## orthorhombic NbNi₄ (Imma)
PET-OMat-S (machine-learned potential) results
cell volume V (Z = 4): 242.2 Å³

## tetragonal TlBiOF₂ (P4/nmm)
DFT-r2SCAN results
unit cell volume (10 atoms): 193.2 Å³
volume per atom: 19.32 Å³

## NaBeP (P-6m2)
AM05 results
cell volume V: 52.17 Å³
number of atoms in the cell: 3

## Cs2LiScCl6 (R-3m)
DFT-PBEsol results
volume of the conventional unit cell (hexagonal axes): 1602 Å³
number of formula units Z: 6

## InAl5N6 (Pm)
PET-MAD-S 1.6 (machine-learned potential) results
unit-cell volume (Z = 1): 134.8 Å³

## trigonal In₂Ga₄N₃Sb₃ (P3m1)
r2SCAN+SOC results
volume of the unit cell: 251.1 Å³
number of atoms in the cell: 12

## tetragonal AgAlSnS₄ (I4̄)
optB86b-vdW results
unit cell volume (Z = 2): 329.9 Å³
volume per atom: 23.56 Å³

## orthorhombic Ba₂Cu₂BiAs (Pmmn)
DFT-r2SCAN results
cell volume (12 atoms): 335.5 Å³

## Hg2ZnTe3 (I-4m2)
DFT-PBE results
cell volume V (12 atoms): 408.7 Å³

## LiNbO3-type ZnSnO₃
PBEsol+D3 results
cell volume V (hexagonal axes, 30 atoms): 339.4 Å³

## monoclinic Cs₃K₃Ba₄Ta₂O₁₂ (C2/m)
r2SCAN+rVV10 results
unit-cell volume: 902.9 Å³
number of formula units Z: 2

## monoclinic BaTcBr₆ (C2/m)
r2SCAN+rVV10 results
cell volume V: 490.6 Å³
number of formula units Z: 2
volume per atom: 30.66 Å³

## face-centered cubic Li
DFT-PBE results
cell volume V: 80.52 Å³
number of atoms in the cell: 4
volume per atom: 20.13 Å³

## tetragonal La₂NiAlO₆ (P4/mmm)
CHGNet 0.3.0 (machine-learned potential) results
unit cell volume (Z = 1): 113.5 Å³
volume per atom: 11.35 Å³

## hexagonal TaNbCN (P6̄m2)
DFT-PBEsol results
cell volume V (8 atoms): 87.66 Å³
volume per atom: 10.96 Å³

## monoclinic Ce₂PaHfN₄ (P2/m)
DFT-r2SCAN results
cell volume V (8 atoms): 117.2 Å³

## rhombohedral AgCu₂Al₂ (R3m)
SevenNet-l3i5 (machine-learned potential) results
cell volume (hexagonal axes, Z = 3): 218.3 Å³
volume per atom: 14.55 Å³

## cubic TiTaNb₂ (F4̄3m)
r2SCAN+SOC results
unit cell volume (Z = 4): 284.1 Å³

## rhombohedral BaLiCuSi (R3m)
vdW-DF results
cell volume V (hexagonal axes): 284.0 Å³
number of formula units Z: 3

## triclinic Ba₁₆Te₇SO₄₀ (P1̄)
r2SCANh results
volume of the conventional unit cell (64 atoms): 987.5 Å³

## orthorhombic Th₄Ni₃Pt (Pmc2₁)
DFT-r2SCAN results
unit cell volume (Z = 2): 359.0 Å³

## monoclinic Mg₄HgO₅ (C2/m)
DFT-r2SCAN results
volume of the conventional unit cell: 208.0 Å³
number of formula units Z: 2

## cubic Mo₂WAl (Fm3̄m)
MS2 results
cell volume (16 atoms): 244.0 Å³

## trigonal Al₂Ga₂Sb₃As (P3m1)
SevenNet-0 (machine-learned potential) results
unit cell volume: 226.8 Å³
number of formula units Z: 1